Computed values

HSE06+D3 run on PdK2Se10 (Pbam) finished: theoretical E_gap = 1.6 eV
r2SCAN run on α-quartz silicon(IV) oxide, O interstitial paired with a substitutional Zr impurity at the Si site finished: pairing energy (Zr_Si^{×} + O_i^{•} -> (Zr_Si–O_i)^{•}, positive means attraction) = 0.86 eV, pairing energy (Zr_Si^{×} + O_i^{×} -> (Zr_Si–O_i)^{×}, positive means attraction) = 0.45 eV, pairing energy (Zr_Si^{×} + O_i′ -> (Zr_Si–O_i)′, positive means attraction) = 0.88 eV, pairing energy (Zr_Si^{×} + O_i′′ -> (Zr_Si–O_i)′′, positive means attraction) = 1.21 eV
r2SCAN+rVV10 run on In3AsP2 (Cc) finished: second-order elastic constant C11 = 117 GPa, second-order elastic constant C12 = 45.8 GPa, second-order elastic constant C13 = 38.2 GPa, second-order elastic constant C22 = 117 GPa, second-order elastic constant C23 = 38.3 GPa, second-order elastic constant C33 = 124 GPa
r2SCAN+rVV10 run on RbBaYCl6 (P-31c) finished: heat of formation = -2.7 eV/atom
r2SCAN run on Ga2Ir4La3 (C2/m) finished: L* = 77, color coordinate a* = 2, b* coordinate in CIELAB colour space = 2, CIELAB chroma C* = 3
r2SCAN with HSE06 band edges run on cubic trimagnesium diphosphide, substitutional Sc impurity at the Mg site (remark: further charges may be stable) finished: E(0/+) - E_VBM = 2.05 eV, donor ionization energy (0/+) = 0.19 eV
r2SCAN run on Ga11Se16 (P-4m2) finished: spectral width of the transparent region above the lowest plasmon frequency = 0.83 eV, energy width of the hyperbolic regime = 0.00 eV, chroma = 5, L* = 61, CIE a* = 0.00, b* = -5
r2SCAN run on Al8Pt3Sc3 (C2/m) finished: ⟨q_Bader⟩(Sc) = 1.53 e, ⟨q_Bader⟩(Pt) = -3.83 e, ⟨q_Bader⟩(Al) = 0.86 e
r2SCAN run on InZnPt6(0 0 1) surface (P4/mmm) finished: surface formation energy = 1.6 J m-2
LDA run on GeC2O4 (C2/c) finished: lowest optical-branch frequency at the BZ center (negative for an imaginary mode) = 81.59 cm⁻¹
r2SCAN+U run on elpasolite CeLiCs2Br6 finished: highest Br NQR frequency = 27.2 MHz
HSE06 run on ordered Hf0.5Ti0.5Se2(1 1 0) surface (Imma), 7.7 Å thin film finished: theoretical E_gap = 0.8 eV